Formula & Symmetry & Method & Result \\
\hline
As4 Ga1 In4 N1 & #44 & PET-OMat-S (machine-learned potential) & unit cell volume (Z = 2) 504.8 Å³ \\
Cu1 Pt2 Zn5 & #139 & DFT (LDA) & unit cell volume (16 atoms) 210.9 Å³ \\
Cr1 Pt2 Ru3 & #6 & PET-OMat-S (machine-learned potential) & unit cell volume (Z = 1) 83.85 Å³ \\
Ag2 Cs2 S4 Zr1 & #21 & r2SCAN+rVV10 & unit cell volume 514.3 Å³; number of formula units Z 2 \\
ZrTiVN3 & P3m1 & PET-OMat-S (machine-learned potential) & unit cell volume 61.14 Å³; number of atoms in the cell 6; volume per atom 10.19 Å³ \\
Bi1 K3 O4 & #2 & DFT (PBE) & unit cell volume (16 atoms) 320.8 Å³ \\
zinc-blende ZnS & F-43m & DFT (PBE) & unit cell volume (8 atoms) 161.7 Å³; volume per atom 20.21 Å³ \\
Li4Zn3 & I4/mmm & DFT (PBEsol) & unit cell volume (Z = 2) 212.1 Å³ \\